Formula, Symmetry, Theory, Result
zinc-blende beryllium polonide, -, r2SCAN+rVV10, conventional cell volume (8 atoms) 199.8 Å³
CoNi4Be5, R-3m, r²SCAN, "volume of the conventional unit cell (hexagonal axes, Z = 3) 258.0 Å³"
Sn2Sb2Te5, P-3m1, vdW-DF2, unit cell volume 340.2 Å³; number of atoms in the cell 9; volume per atom 37.80 Å³
LaFBr2, R3m, rev-vdW-DF2, unit cell volume (hexagonal axes) 321.2 Å³; number of formula units Z 3
fct iron platinum, -, PET-OMat-S (machine-learned potential), unit cell volume 26.02 Å³; number of formula units Z 1
Ca4CoNi2C5, "C2/m, #12", r²SCAN, cell volume (24 atoms) 374.4 Å³
NbW, "Cmmm, #65", PET-OMat-S (machine-learned potential), cell volume (Z = 2) 68.34 Å³
ErNi9P5, "P63/mmc, #194", PBE, unit cell volume (Z = 2) 384.3 Å³
Tl2ZrS3, "P21/m, #11", r2SCAN+rVV10, unit cell volume (12 atoms) 303.4 Å³; volume per atom 25.28 Å³
Fe4Co8Al3P, "P4/mmm, #123", r²SCAN, unit cell volume (16 atoms) 180.2 Å³; volume per atom 11.26 Å³
Zr5TiSn2, I4/mmm, AM05, unit cell volume 333.1 Å³; number of formula units Z 2
BPSe4, "I222, #23", rev-vdW-DF2, volume of the conventional unit cell 297.1 Å³; number of formula units Z 2